formula, space group, case, method, remark, result, observed
CsCu2H3, Cmcm, -, r2SCAN shifted to the HSE06 gap, -, long-wavelength refractive index 2.10; high-frequency dielectric constant 4.43; n at 589 nm 2.30; Δn(λ → ∞) 0.390; birefringence Δn at 589 nm 0.586; photon energy hν at the 1 per micron onset of direct absorption 2.65 eV, -
stannite copper zinc germanium sulfide, I-42m, -, DFT (r2SCAN), -, theoretical density 4.41 g/cm^3; decomposition energy (negative if stable) -1 meV atom⁻¹; cohesive energy of the solid 3.68 eV atom⁻¹, "density = 4.354 g/cm³ (stannite, 300 K, X-ray)"
MgAgAl3, P-1, -, DFT (r2SCAN), -, absorption cross section per unit volume of a small sphere in water from 400 to 700 nm 6.3 μm²/μm³; absorption cross section per unit volume of a small sphere in water from 700 to 1350 nm 1.8 μm²/μm³, -
Ag(111)–CaF2(110) (fluorite type) interface, -, -, r2SCAN+rVV10 with HSE06 band edges, -, n-SBH 4.55 eV, -
Ni2Pt5Zn, Pbam, -, DFT (r2SCAN), -, mean Bader charge on nickel atoms 0.48 e; mean Bader charge on platinum atoms -0.33 e; mean Bader charge on zinc atoms 0.70 e, -
Fm-3m Pd(100) on 4H SiC(11-20), -, -, r2SCAN+rVV10, this method failed a lab check: work of separation, ideal work of separation (W_sep) 3.65 J/m2, -
Ba2MgO3, C2/c, "(10-1) surface, ending in BaMg over BaO2, from the bulk band edges", DFT (r2SCAN), -, surface ionization potential 3.74 eV, -
Cu2C4N2H3SCl, P-1, -, r2SCAN+rVV10 shifted to the HSE06 gap, -, long-wavelength refractive index 2.23; high-frequency dielectric constant 4.98; n at 589 nm 2.53; Δn(λ → ∞) 0.494; birefringence Δn at 589 nm 0.781; photon energy hν at the 1 per micron onset of direct absorption 2.26 eV, -
Y2LuScO6, P-6m2, "S substituting for O (next to 3 Lu), 1 in 18", r2SCANh, -, calculated width of the largest electronic gap close to E_F 3.959 eV; calculated gap between the highest occupied and lowest unoccupied levels 3.959 eV, -
"Y2Ti2O7(110) (Fd-3m) with a Cu(110) (Fm-3m) overlayer, fit 2", -, -, r2SCAN+rVV10, -, shortest distance across the interface 1.94 angstrom; interface dipole 1.42 eV, -
CuGa0.625B0.375S2, I-42d, random alloy, DFT (r2SCAN), -, mixing enthalpy ΔH_mix 29.9 meV atom⁻¹; solid-solution interaction parameter W 0.510 eV per shared site; theoretical density 4.33 g/cm^3; departure of the cell volume from Vegard's law (positive if larger) 0.1 %, -
LaSn2Sb, P4/mmm, -, r2SCAN+rVV10, -, modulus of rigidity (G) 23.0 GPa; elastic modulus 61.3 GPa; Poisson ratio (ν) 0.33; theoretical density 7.51 g/cm^3; incompressibility K 59.9 GPa; universal anisotropic index 1.2, -
Pd6In2BiSb, P-6m2, -, DFT (r2SCAN), -, mean density of states in a window of roughly ±0.2 eV centred on E_F 0.494 states/eV per atom, -
CsNO2 (cesium nitrite), P3121, Cs vacancy (V_Cs), r2SCAN with HSE06 band edges, further charges may be stable, (0/-) thermodynamic transition level above the valence band edge 1.94 eV; (0/-) thermodynamic transition level below the conduction band edge 2.35 eV, -
Tl2VI2Br4, Immm, -, hybrid DFT (HSE06), -, calculated E_g^dir 1.17 eV; calculated band gap with SOC 1.13 eV, -
SbAsTe2Se, R3m, -, DFT (r2SCAN), -, high-frequency dielectric constant ε_∞ (r2SCAN) 32.86, -
ZrGeTe4, Cmc21, "O atom occupying a Te lattice site (O_Te), 4a site (0, 0.22, 0.42), most favorable growth conditions for the defect", r2SCAN+rVV10 with HSE06 band edges, -, defect formation enthalpy with the Fermi energy at midgap 1.69 eV, -
TiMn2Ga3, Cmmm, -, DFT (r2SCAN), "metallic, and in good metals electrons carry most of the heat", Pugh's ductility index (B/G) 1.47; v_l 5.26 km s⁻¹; speed of sound (transverse waves) 3.14 km s⁻¹; average acoustic velocity 3.48 km s⁻¹; Debye temperature (Θ_D) 422 K; theoretical minimum κ_L 1.1 W/m·K, -
Ag3OsBr2F6, C2/m, -, DFT (r2SCAN), -, energy above the hull (EAH) 0.0 meV atom⁻¹; cohesive energy of the solid 3.45 eV atom⁻¹; theoretical density 5.84 g/cm^3; energy of formation including the spin-orbit interaction -1.392 eV atom⁻¹, -
La2YSb3, P-3m1, -, r2SCAN+rVV10, -, total DOS at the Fermi energy calculated with SOC 0.11 per eV per atom, -
C6H20CuN4O6, P-1, -, hybrid DFT (HSE06), -, calculated E_g^dir 4.56 eV, -
Sn2S3, P63/mmc, -, vdW-DF-cx, -, theoretical density 4.82 g/cm^3; density of states at the Fermi energy 0.451 per eV per atom, "Sn2S3 (ottemannite, Pnma): density = 4.806 g/cm³ (calculated from X-ray cell)"
Cs2K2ZnSb2, R-3m, -, DD-r2SCANH, -, calculated electronic band gap 2.09 eV, -
alpha-MoSi2, I4/mmm, -, HSE06 + SOC, -, intrinsic σ/τ at 300 K 93 ×10¹⁸ per Ω m s; intrinsic σ/τ at 600 K 94 ×10¹⁸ per Ω m s; intrinsic σ/τ at 900 K 94 ×10¹⁸ per Ω m s, -
amorphous Al0.42Hf0.36Y0.22O1.68, -, -, r2SCAN+rVV10, a learned potential made the glass, minimum thermal conductivity κ_min at 300 K from the Cahill model 1.0 W/m·K; high-temperature k_min from the Cahill model 1.2 W/m·K; compressional wave velocity 5.42 km s⁻¹; shear wave velocity 2.92 km s⁻¹, -
Cr/Ge(100) interface, -, -, r2SCAN with HSE06 band edges, -, n-SBH 0.696 eV; p-SBH -0.0435 eV, -
TaW3, Immm, +2% biaxial strain in the (001) plane, hybrid DFT (HSE06), without LO-TO splitting, top zone-centre optical mode 213 cm^-1, -
MgAu2SnTe4, I-4, -, SevenNet-l3i5 (machine-learned potential), -, lowest optical-branch frequency at the BZ center (negative for an imaginary mode) 24.61 cm^-1, -
Lu3InO, Pm-3m, -, DFT (r2SCAN), -, cell volume per atom 19.9 Å^3/atom, -
LaP(100) (Fm-3m) with a TiN(100) (Fm-3m) overlayer, -, -, r2SCAN+rVV10, -, shortest distance across the interface 2.83 angstrom; interface dipole -0.633 eV, -
Sr2B5O9(OH)·H2O, P1, -, DFT (r2SCAN), signs depend on the cell's orientation, e11 0.36 C m⁻²; e12 0.00 C m⁻²; e13 0.10 C m⁻²; e14 0.10 C m⁻²; e15 0.09 C m⁻²; e16 -0.21 C m⁻², -
Tl2MgTe2, Ibam, -, r2SCAN+rVV10, -, total magnetic moment per atom 0.00 Bohr magnetons per atom, -